DFT results

SrMoO3 (P2_1/m) | r2SCAN+U | stiffness coefficient c44 65.4 GPa | stiffness coefficient c55 108 GPa | stiffness coefficient c66 65.0 GPa | stiffness coefficient c15 12.2 GPa | stiffness coefficient c25 -3.0 GPa | stiffness coefficient c35 10.0 GPa
MnRuIrSn (F-43m) | r2SCAN | tin 5s occupation number per atom 1.3 | normalized first moment of the occupied Sn 5s projected density of states about EF -9.01 eV | tin 5p occupation number per atom 2.8 | normalized first moment of the occupied Sn 5p projected density of states about EF -4.67 eV
LaAg8Zn4 (C2/m), neutral silver self-interstitial (Ag_{i}), 26-atom cell, from the pure elements | HSE06 (remark: doubtful: it includes the strain energy of another functional's geometry) | defect formation energy 2.26 eV
Ba5As (C2/m) | r2SCAN | minimum Ba–As interatomic distance 3.33 Å | shortest Ba–Ba bond length 3.73 Å
Nb4Ru (C2/m) | r2SCAN | niobium 4d occupation number per atom 4.2 | normalized first moment of the occupied Nb 4d projected density of states about EF -2.09 eV | ruthenium 4d occupation number per atom 7.2 | normalized first moment of the occupied Ru 4d projected density of states about EF -2.84 eV
Ba2CuGe2O7 (P-421m) | HSE06 | total magnetic moment per atom 0.08 μ_B/atom
(02-21)-oriented Zr2W3Re surface (R-3m) | LDA | γ_surf 3.28 J/m2
Mg2CdZn2Te5 (I-4m2) | r2SCAN+rVV10 | one-dimensional r.m.s. amplitude of vibration of magnesium atoms at 298 K 0.136 Å | one-dimensional r.m.s. amplitude of vibration of cadmium atoms at 298 K 0.141 Å | one-dimensional r.m.s. amplitude of vibration of zinc atoms at 298 K 0.134 Å | one-dimensional r.m.s. amplitude of vibration of tellurium atoms at 298 K 0.119 Å
Cu2MgO4 (I4_1/a) | r2SCAN | main Raman peak position 532 cm⁻¹ | percentage share of the strongest Raman line in the spectrum's area 60 | scattering efficiency of the strongest Raman-active phonon 10000 ×10⁻⁹ per cm per sr | Raman scattering efficiency integrated over the whole spectrum 16000 ×10⁻⁹ per cm per sr | directionally averaged high-frequency permittivity 9.08
CrFeIr6 (P4/mmm) | r2SCAN | chromium 3d occupation number per atom 5.0 | normalized first moment of the occupied Cr 3d projected density of states about EF -2.54 eV | iron 3d occupation number per atom 6.5 | normalized first moment of the occupied Fe 3d projected density of states about EF -3.56 eV | iridium 5d occupation number per atom 7.9 | normalized first moment of the occupied Ir 5d projected density of states about EF -3.63 eV
Hf2ZrN2 (R-3m) | PBEsol + spin-orbit coupling | transition temperature Tc calculated with μ* set to 0.10 0.43 K | transition temperature Tc calculated with μ* set to 0.16 0.00 K
film of hexagonal MgB2(10-10) on tetragonal Mo5Si3(110) | r2SCAN+rVV10 | interface separation energy 4.76 J/m2 | shortest film–substrate distance 2.05 Å | work function difference (MgB2 minus Mo5Si3) 0.24 eV
YAgSe2 (P-42_1m) | r2SCAN | E_form -1.44 eV per atom
LiSbF4 (P213) | r2SCAN | conduction-band density-of-states effective mass 9.1 m_e | effective density of states in the conduction band at 300 K 6.9e+20 cm^-3 | energy separation between the two lowest conduction bands 0.00 eV | effective mass of holes 10 m_e | hole density-of-states effective mass 23 m_e | 300 K effective density of valence-band states NV 2.7e+21 cm^-3
Mg2Pd3Pt3 (Pmmm) | r2SCAN | modulus of rigidity (G) 55.5 GPa | modulus of elasticity in tension 150 GPa | Poisson's coefficient ν 0.35 | D_calc 13 g/cm^3 | bulk modulus of elasticity 172 GPa | A^U 0.95
PdSeO3 (P2_1/m), substitutional carbon on the oxygen site (C_{O}), site 2e at 0.29 0.25 0.94 | r2SCAN+rVV10 with HSE06 band edges (remark: further charges may be stable) | FWHM at 300 K of the luminescence from hole capture by a centre of charge -1 0.41 eV